Simulation summary

Within DFT-r2SCAN, Zn6La2Ba [P6/mmm, #191] is found to have a La NQCC (absolute value) of 3.74 MHz, a highest nuclear quadrupole resonance frequency of lanthanum of 0.802 MHz, a zinc electric field gradient (Vzz) of 8.25 ×10²¹ V/m², a η of the EFG at Zn of 0.31, a Zn NQCC (absolute value) of 24.3 MHz and a highest nuclear quadrupole resonance frequency of zinc of 7.16 MHz.
The (11-20) face of CuPt2Co [R-3m, #166] (13.4 Å film) was studied in BEEF-vdW, where its calculated band gap equals 0.00 eV.
Experimentally, ThN (Fm-3m) has a work function of 3.1 eV. The (001) surface of rock-salt ThN [Fm-3m] (12.8 Å film) was studied in DFT-r2SCAN, where its work function φ equals 1.91 eV.
Within DFT-r2SCAN, SrCaHfTiO6 [F-43m] (remark: has imaginary modes; without LO-TO splitting) is found to have a highest-frequency Γ mode without LO–TO splitting of 884 cm-1.
pyrochlore Mn2Er2O7 (at 600 K) was studied in r²SCAN+U, where its phononic part of the thermal conductivity equals 2.6 W/mK, its monoisotopic lattice thermal conductivity equals 2.6 W/mK, its lattice thermal conductivity at a grain size of 100 nm equals 2.1 W/mK, its thermal diffusivity due to phonons equals 0.74 mm²/s, its volumetric specific heat at constant volume equals 3.52 MJ/(m³ K) and its anharmonic linewidth/frequency (heat-capacity-weighted, %) equals 5.3.
Within DFT-r2SCAN, In3Fe2Hf3 [P-62m, #189] is found to have a mean Bader effective charge QB of Hf of 1.27 e, a mean Bader effective charge QB of Fe of -1.09 e and a mean Bader effective charge QB of In of -0.55 e.
Within OFR2, Fe5Pt6Co [Cmmm, #65] is found to have a total magnetic moment per atom of 1.58 μB/atom.
Within DFT-r2SCAN, Ca4AsNSe [I4mm, #107] is found to have a hole effective mass in the ab plane of 0.56 m₀ and a hole effective mass along the c axis of 1.1 m₀.
Within DFT-r2SCAN, W8SiC3 [R-3m, #166] is found to have an E_form of 0.33 eV atom⁻¹.
C11H10Cu2I2N2S [P-1, #2] was studied in r²SCAN+rVV10, where its energy above the hull (EAH) equals 224 meV/atom, its cohesive energy (E_coh) equals 4.75 eV atom⁻¹, its density equals 2.76 g/cm³ and its formation energy with SOC equals -0.035 eV atom⁻¹.
Within vdW-DF3-opt2, Cs2Pb2STe2 [C2/m] is found to have an average electron effective mass of 0.56 m₀.
FeCo3O8 [Cc, #9] was studied in r²SCAN+U, where its hydrostatic pressure coefficient of the energy gap equals 15.3 meV/GPa, its calculated slope of Eg versus the natural logarithm of volume equals -1.94 eV, its calculated change in the smallest direct energy gap per unit volumetric strain equals -1.59 eV, its logarithmic volume derivative of the magnetic moment equals 0.86 and its bulk modulus −V(∂P/∂V) equals 127 GPa.
KHCl2 [I4/mcm, #140] was studied in DFT (LDA), where its orientationally averaged effective hole mass (harmonic average) equals 1.145 m₀.
Rb4TeSSe4 [Cm, #8] (+2.4% biaxial strain in the (100) plane) was studied in SCAN+rVV10, where its calculated band gap equals 1.01 eV.
Zr4GeCdC2 [P-6m2] was studied in DFT-PBEsol, where its density of states within about 0.2 eV of the Fermi energy equals 0.523 states/eV per atom.
Within r²SCAN+rVV10, RhInBr6 [C2, #5] is found to have an average QTAIM atomic volume of In of 15.2 Å3, an average QTAIM atomic volume of Rh of 14.5 Å3 and an average QTAIM atomic volume of Br of 33.0 Å3.
CoCrAs [P-62m, #189] was studied in DFT-r2SCAN, where its E_form equals -0.22 eV atom⁻¹.
Within r²SCAN+rVV10, MnSrBaS3 [Cmcm, #63] is found to have a NN Mn–S separation of 2.36 Å, a NN Sr–S separation of 2.95 Å and a NN Ba–S separation of 3.21 Å.
Pt2NiSr2 [Immm, #71] was studied in DFT-r2SCAN, where its Ni NQCC (absolute value) equals 9.32 MHz and its highest nuclear quadrupole resonance frequency of nickel equals 4.70 MHz.
Within r²SCAN, quasi-harmonic to first order, post-perovskite SnCaO3 is found to have a mean linear thermal expansion coefficient at 300 K from r2SCAN of 9.0 ×10⁻⁶ K⁻¹, an average linear thermal expansion coefficient from 300 to 1000 K calculated with r2SCAN of 10.4 ×10⁻⁶ K⁻¹, a r2SCAN-calculated mean Grüneisen constant at 300 K of 1.45 and an isochoric temperature derivative of pressure at 300 K from r2SCAN of 3.86 MPa/K.
Within DFT-r2SCAN, Ti5Sc3N8 [R-3m, #166] is found to have a percentage change in lattice constant a for a volume change of 1% of 0.34 and a percent change in lattice parameter c per 1% change in volume of 0.33.
the WS2 (0001)/SrMg2Sb2 (0001) interface was studied in r²SCAN+rVV10, where its work of interfacial separation equals 0.38 J/m2, its shortest interatomic distance across the interface equals 2.81 Å and its interface dipole barrier equals 0.12 eV.
Within r²SCAN+rVV10, C6H20N4Si [P-1, #2] is found to have an occupation n_2p per C atom of 3.3 and a carbon 2p band centre (filled states only, valence band top at zero) of -5.28 eV.
Within DFT-r2SCAN, an YSe/ZnO (0001) Schottky contact is found to have an energy per unit interface area of -2.75 J/m2.